First-principles data

r2SCAN gives tetragonal Hf5NbRu4 intermetallic (P4/mmm) a states at the Fermi level of 0.41 per eV per atom.